Simulation summary

When α-Hf₂O(PO₄)₂ (C2/m, no. 12) (300 K) is calculated with DFT-r2SCAN, the a-axis lattice thermal conductivity of a single 100 nm grain is 2.8 W/(m K), the lattice thermal conductivity along the b axis within a single 100 nm grain is 6.5 W/(m K) and the phonon thermal conductivity in the c direction inside one 100 nm grain is 2.0 W/(m K). We ran DFT-r2SCAN on tetragonal YAgCr₂O₈ (I-4m2, no. 119) (300 K) and found that its a-axis lattice thermal conductivity of a single 100 nm grain is 1.8 W/(m K), its lattice thermal conductivity along the b axis within a single 100 nm grain is 1.8 W/(m K) and its phonon thermal conductivity in the c direction inside one 100 nm grain is 1.9 W/(m K). When tetragonal BeCdGe₂As₄ (I-4, no. 82) (600 K) is calculated with DFT-r2SCAN, the a-axis lattice thermal conductivity of a single 100 nm grain is 3.5 W/(m K), the lattice thermal conductivity along the b axis within a single 100 nm grain is 3.5 W/(m K) and the phonon thermal conductivity in the c direction inside one 100 nm grain is 2.6 W/(m K). When Mg3VO4 (P2/c) (at 300 K) is calculated with r²SCAN+U, the a-axis lattice thermal conductivity of a single 100 nm grain is 14 W/(m K), the lattice thermal conductivity along the b axis within a single 100 nm grain is 13 W/(m K) and the phonon thermal conductivity in the c direction inside one 100 nm grain is 15 W/(m K). We ran DFT-r2SCAN on Sr3GdRhO6 (R-3c) (at 300 K) and found that its a-axis lattice thermal conductivity of a single 100 nm grain is 2.9 W/(m K), its lattice thermal conductivity along the b axis within a single 100 nm grain is 2.9 W/(m K) and its phonon thermal conductivity in the c direction inside one 100 nm grain is 4.9 W/(m K). We ran DFT-r2SCAN on ZnGa2Se2S2 (C2) (at 300 K) and found that its a-axis lattice thermal conductivity of a single 100 nm grain is 4.3 W/(m K), its lattice thermal conductivity along the b axis within a single 100 nm grain is 5.5 W/(m K) and its phonon thermal conductivity in the c direction inside one 100 nm grain is 4.3 W/(m K). When alpha-CoSO₄ (300 K) is calculated with r²SCAN+U, the a-axis lattice thermal conductivity of a single 100 nm grain is 6.5 W/(m K), the lattice thermal conductivity along the b axis within a single 100 nm grain is 3.9 W/(m K) and the phonon thermal conductivity in the c direction inside one 100 nm grain is 4.4 W/(m K). We ran DFT-r2SCAN on Zn5In2S8 (I-4m2) (at 600 K) and found that its a-axis lattice thermal conductivity of a single 100 nm grain is 2.5 W/(m K), its lattice thermal conductivity along the b axis within a single 100 nm grain is 2.5 W/(m K) and its phonon thermal conductivity in the c direction inside one 100 nm grain is 2.6 W/(m K). When tetragonal Na₄NpO₅ (I4/m, no. 87) (600 K) is calculated with DFT-r2SCAN, the a-axis lattice thermal conductivity of a single 100 nm grain is 1.8 W/(m K), the lattice thermal conductivity along the b axis within a single 100 nm grain is 1.8 W/(m K) and the phonon thermal conductivity in the c direction inside one 100 nm grain is 2.8 W/(m K). We ran DFT-r2SCAN on AgSiF5 (C2/c) (at 300 K) and found that its a-axis lattice thermal conductivity of a single 100 nm grain is 2.2 W/(m K), its lattice thermal conductivity along the b axis within a single 100 nm grain is 0.53 W/(m K) and its phonon thermal conductivity in the c direction inside one 100 nm grain is 1.0 W/(m K). When rhombohedral La₆WO₁₂ (R-3, no. 148) (300 K) is calculated with DFT-r2SCAN, the a-axis lattice thermal conductivity of a single 100 nm grain is 2.4 W/(m K), the lattice thermal conductivity along the b axis within a single 100 nm grain is 2.4 W/(m K) and the phonon thermal conductivity in the c direction inside one 100 nm grain is 2.7 W/(m K). When orthorhombic Cd₂BeO₃ (Cmc2₁, no. 36) (300 K) is calculated with DFT-r2SCAN, the a-axis lattice thermal conductivity of a single 100 nm grain is 2.8 W/(m K), the lattice thermal conductivity along the b axis within a single 100 nm grain is 3.1 W/(m K) and the phonon thermal conductivity in the c direction inside one 100 nm grain is 4.3 W/(m K). We ran r²SCAN+rVV10 on BaSeF (C2/m) (at 300 K) and found that its a-axis lattice thermal conductivity of a single 100 nm grain is 2.1 W/(m K), its lattice thermal conductivity along the b axis within a single 100 nm grain is 2.5 W/(m K) and its phonon thermal conductivity in the c direction inside one 100 nm grain is 1.6 W/(m K). When orthorhombic LaAlO₃ (Cmcm, no. 63) (300 K) is calculated with DFT-r2SCAN, the a-axis lattice thermal conductivity of a single 100 nm grain is 2.2 W/(m K), the lattice thermal conductivity along the b axis within a single 100 nm grain is 2.5 W/(m K) and the phonon thermal conductivity in the c direction inside one 100 nm grain is 3.2 W/(m K). We ran DFT-r2SCAN on monoclinic Mn₄RhS₈ (C2/m, no. 12) (600 K) and found that its a-axis lattice thermal conductivity of a single 100 nm grain is 2.0 W/(m K), its lattice thermal conductivity along the b axis within a single 100 nm grain is 2.6 W/(m K) and its phonon thermal conductivity in the c direction inside one 100 nm grain is 2.1 W/(m K). When monoclinic TeO₂ (C2, no. 5) (300 K) is calculated with DFT-r2SCAN, the a-axis lattice thermal conductivity of a single 100 nm grain is 1.3 W/(m K), the lattice thermal conductivity along the b axis within a single 100 nm grain is 0.80 W/(m K) and the phonon thermal conductivity in the c direction inside one 100 nm grain is 1.6 W/(m K). When Dy₂NiMnO₆ double perovskite (300 K) is calculated with r²SCAN+U, the a-axis lattice thermal conductivity of a single 100 nm grain is 4.2 W/(m K), the lattice thermal conductivity along the b axis within a single 100 nm grain is 4.2 W/(m K) and the phonon thermal conductivity in the c direction inside one 100 nm grain is 4.3 W/(m K). We ran r²SCAN+rVV10 on tetragonal CuZn₂GaTe₄ (I-42m, no. 121) (600 K) and found that its a-axis lattice thermal conductivity of a single 100 nm grain is 3.1 W/(m K), its lattice thermal conductivity along the b axis within a single 100 nm grain is 3.1 W/(m K) and its phonon thermal conductivity in the c direction inside one 100 nm grain is 2.9 W/(m K). We ran DFT-r2SCAN on Y3O2F5 (Pnma) (at 600 K) and found that its a-axis lattice thermal conductivity of a single 100 nm grain is 2.0 W/(m K), its lattice thermal conductivity along the b axis within a single 100 nm grain is 1.3 W/(m K) and its phonon thermal conductivity in the c direction inside one 100 nm grain is 1.6 W/(m K). When tetragonal KYCu₂O₄ (P4/mmm, no. 123) (300 K) is calculated with DFT-r2SCAN, the a-axis lattice thermal conductivity of a single 100 nm grain is 8.4 W/(m K), the lattice thermal conductivity along the b axis within a single 100 nm grain is 8.4 W/(m K) and the phonon thermal conductivity in the c direction inside one 100 nm grain is 1.7 W/(m K). We ran DFT-r2SCAN on monoclinic Gd₂W₃O₁₂ (C2/c, no. 15) (600 K) and found that its a-axis lattice thermal conductivity of a single 100 nm grain is 1.2 W/(m K), its lattice thermal conductivity along the b axis within a single 100 nm grain is 1.2 W/(m K) and its phonon thermal conductivity in the c direction inside one 100 nm grain is 1.1 W/(m K). We ran DFT-r2SCAN on M'-HoTaO₄ (300 K) and found that its a-axis lattice thermal conductivity of a single 100 nm grain is 5.1 W/(m K), its lattice thermal conductivity along the b axis within a single 100 nm grain is 3.6 W/(m K) and its phonon thermal conductivity in the c direction inside one 100 nm grain is 5.3 W/(m K). We ran r²SCAN+rVV10 on rhombohedral WTe₂ (R3m, no. 160) (600 K) and found that its a-axis lattice thermal conductivity of a single 100 nm grain is 7.6 W/(m K), its lattice thermal conductivity along the b axis within a single 100 nm grain is 7.6 W/(m K) and its phonon thermal conductivity in the c direction inside one 100 nm grain is 0.44 W/(m K). When monoclinic AgMnO₂ (C2/m, no. 12) (600 K) is calculated with r²SCAN+U, the a-axis lattice thermal conductivity of a single 100 nm grain is 3.2 W/(m K), the lattice thermal conductivity along the b axis within a single 100 nm grain is 12 W/(m K) and the phonon thermal conductivity in the c direction inside one 100 nm grain is 6.9 W/(m K). We ran r²SCAN+rVV10 on monoclinic CrSbS₄ (C2/m, no. 12) (600 K) and found that its a-axis lattice thermal conductivity of a single 100 nm grain is 0.83 W/(m K), its lattice thermal conductivity along the b axis within a single 100 nm grain is 9.7 W/(m K) and its phonon thermal conductivity in the c direction inside one 100 nm grain is 6.5 W/(m K). When In2SnTe (I-42d) (at 300 K) is calculated with r²SCAN+rVV10, the a-axis lattice thermal conductivity of a single 100 nm grain is 2.1 W/(m K), the lattice thermal conductivity along the b axis within a single 100 nm grain is 2.1 W/(m K) and the phonon thermal conductivity in the c direction inside one 100 nm grain is 1.8 W/(m K). We ran r²SCAN+rVV10 on monoclinic Ni₂PtS₆ (C2/m, no. 12) (600 K) and found that its a-axis lattice thermal conductivity of a single 100 nm grain is 1.2 W/(m K), its lattice thermal conductivity along the b axis within a single 100 nm grain is 24 W/(m K) and its phonon thermal conductivity in the c direction inside one 100 nm grain is 8.8 W/(m K). We ran DFT-r2SCAN on Co4MnS8 (C2/m) (at 300 K) (remark: metallic, and in good metals electrons carry most of the heat; the lattice part leaves out scattering by electrons, so may be too high) and found that its a-axis lattice thermal conductivity of a single 100 nm grain is 1.6 W/(m K), its lattice thermal conductivity along the b axis within a single 100 nm grain is 9.3 W/(m K) and its phonon thermal conductivity in the c direction inside one 100 nm grain is 6.3 W/(m K). When monoclinic Fe(SeO₃)F (P2₁/c, no. 14) (600 K) is calculated with r²SCAN+U, the a-axis lattice thermal conductivity of a single 100 nm grain is 1.9 W/(m K), the lattice thermal conductivity along the b axis within a single 100 nm grain is 1.6 W/(m K) and the phonon thermal conductivity in the c direction inside one 100 nm grain is 2.5 W/(m K). We ran r²SCAN+U on CuCo2O4 (Imma) (at 300 K) and found that its a-axis lattice thermal conductivity of a single 100 nm grain is 19 W/(m K), its lattice thermal conductivity along the b axis within a single 100 nm grain is 16 W/(m K) and its phonon thermal conductivity in the c direction inside one 100 nm grain is 16 W/(m K). We ran r²SCAN+rVV10 on rhombohedral InTe (R3m, no. 160) (300 K) and found that its a-axis lattice thermal conductivity of a single 100 nm grain is 3.8 W/(m K), its lattice thermal conductivity along the b axis within a single 100 nm grain is 3.8 W/(m K) and its phonon thermal conductivity in the c direction inside one 100 nm grain is 0.69 W/(m K). We ran r²SCAN+U on MgFeInO4 (Imma) (at 300 K) and found that its a-axis lattice thermal conductivity of a single 100 nm grain is 8.6 W/(m K), its lattice thermal conductivity along the b axis within a single 100 nm grain is 9.5 W/(m K) and its phonon thermal conductivity in the c direction inside one 100 nm grain is 7.6 W/(m K).